First-principles data

| Crystal | Space group | Functional | Result |
|---|---|---|---|
| orthorhombic Ba₄TeSeH₄ | Cmmm | r2SCAN | unit cell volume (Z = 2) 514.9 Å³ |
| monoclinic Ag₂SbGaSe₄ | C2 | SevenNet-l3i5 (machine-learned potential) | volume of the unit cell (16 atoms) 459.0 Å³ |
| orthorhombic CaO₃ | Aea2 | r2SCAN | cell volume (Z = 4) 192.8 Å³ |
| monoclinic V₃S₃SeTe₂ | Cm | rVV10 | cell volume V (Z = 2) 384.9 Å³ |
| hexagonal HfZnGa | P6̄2m | PBEsol | volume of the unit cell (Z = 3) 148.0 Å³ |
| monoclinic Cr₃MnAs₄ | P2/m | r2SCAN | unit-cell volume 137.5 Å³; number of atoms in the cell 8 |
| BaSrCa2S4 | Cmmm | r2SCAN | unit cell volume 432.2 Å³; number of formula units Z 2 |
| Pb2(BF4)F3 | R-3m | r2SCAN+rVV10 | volume of the unit cell (hexagonal axes, Z = 6) 1085 Å³ |
| tetragonal WPt₆Zn | P4/mmm | SevenNet-0 (machine-learned potential) | volume of the unit cell 124.5 Å³; number of formula units Z 1 |
| monoclinic RbCo₃O₆ | C2/m | HSE06 | unit-cell volume 272.0 Å³; number of atoms in the cell 20 |
| MgZnVO4 | Imma | r2SCAN | unit cell volume 290.9 Å³; number of atoms in the cell 28 |
| monoclinic ordered Sb₂Se₀.₅Te₂.₅ | C2/m | SevenNet-0+D3(BJ) (machine-learned potential) | cell volume V (20 atoms) 612.0 Å³; volume per atom 30.60 Å³ |